DFT-PBEsol run on orthorhombic NbPt in Amm2 finished: unit cell volume = 193.6 Å³, number of atoms in the cell = 12
DFT-r2SCAN run on cubic CdZn3S4 in P-43m finished: unit-cell volume (8 atoms) = 167.4 Å³
r2SCAN+rVV10 run on HCl phase III finished: unit-cell volume = 144.1 Å³, number of atoms in the cell = 8
DFT-HSE06 run on HfSc2Zn3 in P4/mmm finished: cell volume V (Z = 1) = 111.2 Å³, volume per atom = 18.54 Å³
PET-MAD-S 1.6 (machine-learned potential) run on orthorhombic SnAs2S4 in Pnma finished: cell volume V (28 atoms) = 669.7 Å³
BLYP run on In3Ga3P2As4 in P3m1 finished: volume of the unit cell (12 atoms) = 331.1 Å³
r2SCAN+rVV10 run on orthorhombic NaLiTe in Pnma finished: cell volume = 289.2 Å³, number of formula units Z = 4
DFT-PBE run on rhombohedral NaNO3 in R32 finished: cell volume (hexagonal axes) = 202.1 Å³, number of atoms in the cell = 15
DFT-HSE06 run on antifluorite Rb2O in Fm-3m finished: conventional cell volume (12 atoms) = 310.8 Å³, volume per atom = 25.90 Å³
DFT-HSE06 run on TlAlSiS4 in I222 finished: unit-cell volume = 380.2 Å³, number of formula units Z = 2, volume per atom = 27.16 Å³
DFT-r2SCAN run on tetragonal Fe2Ni9As in P4/mmm finished: unit cell volume (12 atoms) = 131.9 Å³
DFT-PBE run on rhombohedral In3Al2As3P2 in R3m finished: unit cell volume (hexagonal axes) = 775.2 Å³, number of formula units Z = 3, volume per atom = 25.84 Å³